crystal, space group, case, theory, electronic heat capacity coefficient γ [mJ/(mol K²)]
Ca2Fe3RuSi2P2, C2, -, PBEsol+DMFT, 23.40
trigonal MgYNi2Ga2, P-3m1, -, PBEsol+DMFT, 9.960
La2Pd3NiAl2, P3m1, -, PBEsol+DMFT, 10.872
IrCo3Ni, Imm2, -2% biaxial strain in the (010) plane, PBEsol+DMFT, 48.305